compound & symmetry & functional & result \\
\hline
MoO₆PtSc₂ & Cmmm & r2SCAN & unit cell volume 233.4 Å³; number of formula units Z 2; volume per atom 11.67 Å³ \\
CuAu-ordered GaInSb₂ & - & PBEsol & unit cell volume 126.2 Å³; number of formula units Z 1; volume per atom 31.55 Å³ \\
Tc₂TiZr & Fm-3m & r2SCAN & cell volume V 258.6 Å³; number of formula units Z 4 \\
AlC₂ScZn & P-4m2 & PBEsol & unit-cell volume 65.94 Å³; number of atoms in the cell 5 \\
GaN₂STi₄ & P-6m2 & r2SCAN & unit-cell volume 100.4 Å³; number of atoms in the cell 8; volume per atom 12.55 Å³ \\
cubic LaTiO3 & Pm-3m & r2SCAN & unit cell volume (Z = 1) 60.85 Å³; volume per atom 12.17 Å³ \\
GdNiAl4 & Cmcm & PBE+U & cell volume (Z = 4) 420.2 Å³ \\
AsIn₃NP & P3m1 & PBE & unit cell volume (Z = 1) 142.0 Å³ \\
ScGaGe & P63/mmc & PBE & volume of the conventional unit cell (6 atoms) 110.2 Å³; volume per atom 18.37 Å³ \\
Ba2MoO5 & Pna21 & r2SCAN & unit cell volume 495.0 Å³; number of atoms in the cell 32 \\
Ag₂GeSe₈SiSn₂ & C2 & MACE-MPA-0 (machine-learned potential) & volume of the unit cell (28 atoms) 822.1 Å³ \\
Hg₂SiTe₄ & I-42m & PBEsol & unit cell volume 463.9 Å³; number of formula units Z 2; volume per atom 33.14 Å³ \\